First-principles data

At the r2SCAN+rVV10 level, Sc5GeTe5 (space group No. 12) shows an energy above hull of 17 meV/atom, a cohesive energy of 4.78 eV/atom, a states at Fermi level of 0.27 per eV per atom, an unenhanced Sommerfeld coefficient of 6.9 mJ/(mol K²), a density of 5.39 g/cm³ and a formation energy with spin-orbit coupling of -1.345 eV/atom.
At the r²SCAN level, TmHo2CeN4 (space group No. 10) shows an energy above hull of 29 meV/atom, a states at Fermi level of 0.43 per eV per atom, an unenhanced Sommerfeld coefficient of 8.16 mJ/(mol K²), a density of 9.88 g/cm³ and a net moment without the 4f moments of Ho and Tm of 0.53 μB per formula unit.
According to r²SCAN, Zr2Pt2Ge (space group P4/mbm) has an energy above hull of 245 meV/atom, a cohesive energy of 6.23 eV/atom, a states at Fermi level of 0.40 per eV per atom, an unenhanced Sommerfeld coefficient of 4.70 mJ/(mol K²), a density of 11.42 g/cm³ and a formation energy with spin-orbit coupling of -0.898 eV/atom.
According to r²SCAN, AgMg2Ba (space group No. 63) has an energy above hull of 0.0 meV/atom, a cohesive energy of 2.27 eV/atom, a states at Fermi level of 0.58 per eV per atom, an unenhanced Sommerfeld coefficient of 5.44 mJ/(mol K²) and a density of 4.14 g/cm³.
According to r2SCAN+U+rVV10, W2NaO2Cl6 (space group No. 44) has an energy above hull of 17 meV/atom, a states at Fermi level of 0.07 per eV per atom, an unenhanced Sommerfeld coefficient of 1.9 mJ/(mol K²), a density of 4.53 g/cm³ and a states at Fermi level with spin-orbit coupling of 0.08 per eV per atom.
At the r²SCAN level, YbMnRhGe2 (space group I-4m2) shows an energy above hull of 9 meV/atom, a cohesive energy of 4.41 eV/atom, a states at Fermi level of 1.01 per eV per atom, an unenhanced Sommerfeld coefficient of 11.90 mJ/(mol K²), a density of 9.02 g/cm³ and a formation energy with spin-orbit coupling of -0.729 eV/atom.
According to r²SCAN, Al4Zn3PdY2 (space group No. 115) has an energy above hull of 48 meV/atom, a cohesive energy of 3.66 eV/atom, a states at Fermi level of 0.39 per eV per atom, an unenhanced Sommerfeld coefficient of 9.1 mJ/(mol K²) and a density of 5.35 g/cm³.
At the r²SCAN level, Al6GaHf (space group No. 65) shows an energy above hull of 116 meV/atom, a cohesive energy of 3.95 eV/atom, a states at Fermi level of 0.39 per eV per atom, an unenhanced Sommerfeld coefficient of 7.44 mJ/(mol K²), a density of 5.07 g/cm³ and a formation energy with spin-orbit coupling of -0.110 eV/atom.
According to r²SCAN, Ca2AuGe3 (space group Fddd) has an energy above hull of 4 meV/atom, a cohesive energy of 3.87 eV/atom, a states at Fermi level of 0.15 per eV per atom, an unenhanced Sommerfeld coefficient of 2.16 mJ/(mol K²), a density of 6.06 g/cm³ and a formation energy with spin-orbit coupling of -0.680 eV/atom.
At the r²SCAN level, Sr4MgTi3O12 (space group Im-3m) shows an energy above hull of 81 meV/atom, a cohesive energy of 5.97 eV/atom, a states at Fermi level of 0.36 per eV per atom, an unenhanced Sommerfeld coefficient of 17.0 mJ/(mol K²) and a density of 4.84 g/cm³.
At the r²SCAN level, ZnPtIrSc (space group No. 47) shows an energy above hull of 0.0 meV/atom, a cohesive energy of 5.47 eV/atom, a states at Fermi level of 0.18 per eV per atom, an unenhanced Sommerfeld coefficient of 1.72 mJ/(mol K²), a density of 13.58 g/cm³ and a formation energy with spin-orbit coupling of -0.873 eV/atom.
At the r²SCAN level, SrNiSi (space group Pnma) shows an energy above hull of 13 meV/atom, a cohesive energy of 4.24 eV/atom, a states at Fermi level of 0.52 per eV per atom, an unenhanced Sommerfeld coefficient of 3.72 mJ/(mol K²) and a density of 4.39 g/cm³.